Computed values

Mo3Cu2Cs2O12 (space group P212121), temperature: 300 by Boltzmann equation in r²SCAN+U → mean width of the phonons, as a share of their frequency, in r2SCAN+U at 300 K 27.8 %
MoLiO2 (space group R-3m), temperature: 300 by Boltzmann equation in r²SCAN+U → mean width of the phonons, as a share of their frequency, in r2SCAN+U at 300 K 3.6 %, share of the lattice thermal conductivity that is tunnelling between modes at 300 K by the Boltzmann equation in r2SCAN+U 4.45 %